DFT results

Q: What does GGA-PBEsol give for Ba₃MgS₄ (Pm3̄m) (remark: doubtful: the cell and its end members may not have kept one structure)?
A: The energy of mixing from MgS and BaS in the Fm-3m structure is 210.2 meV/atom.